DFT results

r²SCAN gives tetragonal Bi2MgO6 [P42/mnm, tetragonal] a lattice thermal conductivity along the most conductive direction at 300 K (BTE, r2SCAN) of 13.79 W/m-K.
r²SCAN gives Sm2Cr2Fe15 [R-3m] a main component Vzz of the EFG tensor at Cr of 2.26 ×10²¹ V/m², a Cr-site field-gradient asymmetry parameter of 0.00, a size of the Cr NMR quadrupolar coupling CQ of 8.18 MHz and a highest nuclear quadrupole resonance frequency of chromium of 4.09 MHz.
HSE gives tetragonal Sc2OsCu [P4/mmm, tetragonal] an elastic stiffness c13 of 74.48 GPa, an elastic stiffness c33 of 128.9 GPa, an elastic stiffness c44 of 59.73 GPa, a VRH Poisson's ratio of 0.282, a polycrystalline longitudinal elastic wave velocity vl of 4.712 km s⁻¹ and a transverse elastic wave velocity in the polycrystal of 2.596 km s⁻¹.
HSE predicts that trigonal HgSe7 [P3121, trigonal] has a calculated band gap of 1.8 eV.
HSE predicts that orthorhombic Hg2P3Br [Pbcn, orthorhombic] has a calculated Eg (direct) of 1.74 eV, a calculated SOC-corrected band gap of 1.63 eV and a calculated minimum direct band gap with spin-orbit coupling of 1.74 eV.
r2SCAN + SOC predicts that tetragonal K5CoPoO2 [P4/mmm, tetragonal] has a μ_orb of O (spins ∥ c) of -0.001 μ_B, a local orbital moment on Co for spin quantisation along the a axis of 0.065 μ_B and a local orbital moment on O for spin quantisation along the a axis of 0.002 μ_B.
HSE predicts that trigonal Ba2HfSi2O8 [P-3, trigonal] has a calculated Eg (direct) of 5.92 eV and a calculated SOC-corrected band gap of 5.78 eV.
GGA-PBEsol predicts that orthorhombic ordered Hg0.2Mg0.8Se0.8Te0.2 [Imm2, orthorhombic] (remark: doubtful) has a static dielectric constant of 10.